Simulation summary

NiIr2Se4 in C2/m, -2.4% uniaxial deformation along [001]; PBEsol+DMFT; Sommerfeld coefficient γ 18.144 mJ/(mol K²)
Fe3S8 in R-3; DFT-r2SCAN; E_hull 77 meV atom⁻¹; cohesive energy E_c 3.77 eV per atom; electronic density of states at the Fermi level N(E_F) 0.12 per eV per atom; Sommerfeld parameter γ from the bare DOS at E_F 3.0 mJ/(mol K²); density 4.26 g/cm^3
Sr2SnBi2 in P4/mbm; r2SCAN+rVV10; E_hull 86 meV atom⁻¹; cohesive energy E_c 3.22 eV per atom; electronic density of states at the Fermi level N(E_F) 0.56 per eV per atom; Sommerfeld parameter γ from the bare DOS at E_F 6.55 mJ/(mol K²); density 6.92 g/cm^3; formation energy with SOC -0.732 eV per atom
Sc5Te in Cm; DFT-r2SCAN; E_hull 123 meV atom⁻¹; cohesive energy E_c 4.08 eV per atom; electronic density of states at the Fermi level N(E_F) 0.71 per eV per atom; Sommerfeld parameter γ from the bare DOS at E_F 10.02 mJ/(mol K²); density 4.05 g/cm^3; formation energy with SOC -0.339 eV per atom
TiCoCu in I4mm, under 5 GPa; PBEsol+DMFT; Sommerfeld coefficient γ 11.787 mJ/(mol K²)
Pt2In14Ga3O8F15 in R-3; DFT-r2SCAN; isochoric heat capacity C_V at T = 50 K 252 J/(mol K); isochoric heat capacity C_V at T = 100 K 512 J/(mol K); isochoric heat capacity C_V at T = 200 K 794 J/(mol K); isochoric heat capacity C_V at T = 298 K 911 J/(mol K); isochoric heat capacity C_V at T = 600 K 1008 J/(mol K); isochoric heat capacity C_V at T = 1000 K 1033 J/(mol K)
MgGa2SiN4 in I-42m; DFT-r2SCAN; isochoric heat capacity C_V at T = 50 K 9.6 J/(mol K); isochoric heat capacity C_V at T = 100 K 38.4 J/(mol K); isochoric heat capacity C_V at T = 200 K 92.0 J/(mol K); isochoric heat capacity C_V at T = 298 K 129.6 J/(mol K); isochoric heat capacity C_V at T = 600 K 176.0 J/(mol K); isochoric heat capacity C_V at T = 1000 K 190.4 J/(mol K)
Cs2Ag2ZrTe4 in C222; r2SCAN+rVV10; entropy of lattice vibrations at 50 K 105.3 J/(mol K); entropy of lattice vibrations at 100 K 218.7 J/(mol K); entropy of lattice vibrations at 200 K 359.1 J/(mol K); entropy of lattice vibrations at 298 K 445.5 J/(mol K); entropy of lattice vibrations at 600 K 601.2 J/(mol K); entropy of lattice vibrations at 1000 K 715.5 J/(mol K)